First-principles data

Q: What does r²SCAN+D4 give for Hg₇O₆Cl₂ (space group P1̄)?
A: The cell volume V is 283.8 Å³ and the number of atoms in the cell is 15.

Q: What does r²SCAN give for BeInCl₂ (space group P4̄m2)?
A: The cell volume is 195.3 Å³ and the number of formula units Z is 2.

Task: estimate the GGA-PBEsol result for FeTe (space group Fm3̄m) (remark: not the ground state).
Answer: volume of the conventional unit cell 151.3 Å³ and number of atoms in the cell 8

Q: What does r²SCAN give for LaHfFe₂ (space group Pmm2)?
A: The unit cell volume (16 atoms) is 330.2 Å³.

Task: estimate the GGA-PBE result for Mn3O4 (space group I41/a).
Answer: volume of the unit cell 310.8 Å³, number of atoms in the cell 28 and volume per atom 11.10 Å³

Q: What does GGA-PBEsol give for SnGeSi3 (space group Cm)?
A: The conventional cell volume is 463.1 Å³ and the number of formula units Z is 4.

Q: What does r²SCAN give for CsLaS₂ (space group R3̄m)?
A: The volume of the conventional unit cell (hexagonal axes) is 395.0 Å³, the number of atoms in the cell is 12 and the volume per atom is 32.92 Å³.

Task: estimate the MACE-MPA-0 (machine-learned potential) result for CsCl-type FeRh.
Answer: unit cell volume (Z = 1) 27.44 Å³

Q: What does PET-MAD-S 1.6 (machine-learned potential) give for Al₅SbPAs₃ (space group Cm)?
A: The cell volume is 472.3 Å³, the number of formula units Z is 2 and the volume per atom is 23.61 Å³.

Task: estimate the GGA-PBEsol result for Mg₂AgBr₅ (space group Cmcm).
Answer: cell volume 863.1 Å³ and number of formula units Z 4

Task: estimate the r²SCAN result for BaGdCuTe₃ (space group Cmcm).
Answer: cell volume V 766.8 Å³, number of formula units Z 4 and volume per atom 31.95 Å³

Task: estimate the GGA-PBEsol result for YSc4InN6 (space group Cm).
Answer: cell volume V (Z = 2) 287.1 Å³

Task: estimate the mBEEF result for SrSiN2 (space group I-42d).
Answer: unit cell volume (16 atoms) 211.2 Å³

Q: What does r²SCAN give for Li₃InN₂ (space group Ibam)?
A: The cell volume (24 atoms) is 271.9 Å³.

Q: What does LDA give for Ni₂TlS₂ (space group I4/mmm)?
A: The unit cell volume (Z = 2) is 168.0 Å³.

Q: What does r²SCAN give for K₆Si₂O₇ (space group P2₁/c)?
A: The cell volume (30 atoms) is 509.7 Å³.